Calculated properties

| Crystal | Symmetry | Functional | Result |
|---|---|---|---|
| Th2Ni2Te | C2/m | DFT (r2SCAN) | convex hull distance ΔE_hull 0.0 meV atom⁻¹; cohesive energy 5.50 eV per atom; D(E_F) 0.33 per eV per atom; band-structure Sommerfeld coefficient γ_band 3.85 mJ/(mol K²); volumetric mass density 9.63 g cm⁻³; heat of formation with spin-orbit effects included -0.809 eV per atom |
| V6Mo5Ni | Immm | DFT (r2SCAN) | convex hull distance ΔE_hull 29 meV atom⁻¹; cohesive energy 5.19 eV per atom; D(E_F) 0.57 per eV per atom; band-structure Sommerfeld coefficient γ_band 16.0 mJ/(mol K²); volumetric mass density 8.39 g cm⁻³ |
| Na6CaI8 | Fm-3m | r²SCAN+rVV10 | vibrational entropy at 50 K 147 J/(mol K); vibrational entropy at 100 K 332 J/(mol K); vibrational entropy at 200 K 566 J/(mol K); vibrational entropy at 298 K 710 J/(mol K); vibrational entropy at 600 K 969 J/(mol K); vibrational entropy at 1000 K 1160 J/(mol K) |
| anti-K2NiF4-type Ca4As2O | - | PET-OMAD-S (machine-learned potential) | S_298.15 229.53 J/(mol K) |